First-principles data

La4FeO8 (space group Cmmm)
functional: r2SCAN+U
avg. Bader vol. (La): 17.7 Å3
avg. Bader vol. (Fe): 6.7 Å3
avg. Bader vol. (O): 13.1 Å3